Calculated properties

## La2Pt8Ge (space group Amm2)
r2SCAN results
formation energy from the elements: -0.95 eV per atom

## orthorhombic BeIBr (space group No. 33)
HSE06+D3 results
formation energy from the elements: -0.83 eV per atom

## tetragonal LuInGa2N4 (space group No. 82)
optB88-vdW results
formation energy from the elements: -0.72 eV per atom

## Ta3VCo2 (space group Fmm2)
LDA results
remark: doubtful: it includes the strain energy of another functional's geometry
formation energy from the elements: -0.21 eV per atom

## Cd3Mg2STe4 (space group Imm2)
HSE06 results
remark: doubtful: it includes the strain energy of another functional's geometry
formation energy from the elements: -0.79 eV per atom

## Fe5CoRh2 (space group I4/mmm)
PBEsol results
formation energy from the elements: 0.02 eV per atom

## monoclinic Li2Sr2Al(PO4)3 (space group No. 14)
r2SCAN results
formation energy from the elements: -2.92 eV per atom

## triclinic Cu4P4As7N (space group No. 1)
HSE06 results
remark: doubtful: it includes the strain energy of another functional's geometry
formation energy from the elements: 0.07 eV per atom

## rhombohedral SrGa2H6 (space group No. 160)
PET-MAD-S 1.6+D3(BJ) (machine-learned potential) results
formation energy from the elements: -0.07 eV per atom

## rhombohedral BeZn4S3Se2 (space group No. 160)
PBEsol results
formation energy from the elements: -0.77 eV per atom

## orthorhombic Pb2CdSnTe4 (space group No. 66)
PBEsol results
remark: doubtful: it relaxed to a cell whose proportions differ from the given one's by over 8%
formation energy from the elements: -0.32 eV per atom

## cubic MgCo2Ga (space group No. 225)
r2SCAN results
formation energy from the elements: -0.01 eV per atom

## orthorhombic ZnRhF7 (space group No. 74)
r2SCAN results
formation energy from the elements: -1.90 eV per atom

## triclinic MgGa(CN2)2(OH) (space group No. 1)
r2SCANh results
formation energy from the elements: -0.62 eV per atom

## monoclinic SnGe4Se6 (space group No. 12)
MACE-MPA-0 (machine-learned potential) results
formation energy from the elements: -0.26 eV per atom

## tetragonal SrAg2In6 (space group No. 123)
r2SCAN results
formation energy from the elements: -0.17 eV per atom

## monoclinic In5N2PSbAs (space group No. 8)
N12 results
formation energy from the elements: 0.18 eV per atom

## tetragonal CaIr2Ga2 (space group No. 129)
r2SCAN results
formation energy from the elements: -0.66 eV per atom

## orthorhombic Mn5Ga3Ge2 (space group No. 63)
r2SCAN results
formation energy from the elements: -0.12 eV per atom

## triclinic Cr2Mo2Te5 (space group No. 2)
r2SCAN+rVV10 results
formation energy from the elements: -0.33 eV per atom

## orthorhombic LaIn (space group No. 63)
r2SCAN results
formation energy from the elements: -0.63 eV per atom

## tetragonal Nb2TaAu2 (space group No. 139)
HSE06 results
formation energy from the elements: -0.17 eV per atom

## monoclinic CuFeO(AsO4) (space group No. 15)
r2SCAN results
formation energy from the elements: -1.26 eV per atom

## orthorhombic Ca2BiVO6 (space group No. 36)
r2SCAN results
formation energy from the elements: -2.71 eV per atom

## orthorhombic Hf5BN4 (space group No. 63)
r2SCAN results
formation energy from the elements: -1.66 eV per atom

## SrCaGe2N2 (space group P21/m)
PBEsol results
formation energy from the elements: -0.70 eV per atom

## CsCoAsCl6 (space group C2)
r2SCAN+U+rVV10 results
formation energy from the elements: -1.19 eV per atom

## Ni2Pd2GeSi (space group P4mm), 1 + 1 superlattice
MACE-MPA-0 (machine-learned potential) results
formation energy from the elements: -0.40 eV per atom

## monoclinic ordered LiLuS0.5Te1.5 (space group No. 5)
optB88-vdW results
remark: doubtful: it includes the strain energy of another functional's geometry
formation energy from the elements: -1.27 eV per atom

## trigonal RbK2Tb(PO4)2 (space group No. 164)
r2SCAN results
formation energy from the elements: -2.81 eV per atom

## trigonal Ca2MgO3 (space group No. 164)
HSE06 results
formation energy from the elements: -2.89 eV per atom

## tetragonal W5Rh (space group No. 123)
PBEsol results
formation energy from the elements: 0.14 eV per atom